Task: estimate the r2SCAN+SOC result for TiRh2Sn in Immm.
Answer: unit cell volume 124.1 Å³ and number of formula units Z 2